Within r2SCAN, rhombohedral C2 N1 Ta4 [No. 166] is found to have a unit cell volume (hexagonal axes, 21 atoms) of 256.4 Å³.

hexagonal Al1 P3 Y2 [No. 187] was studied in PET-OMAD-S (machine-learned potential), where its unit cell volume (Z = 1) equals 122.1 Å³.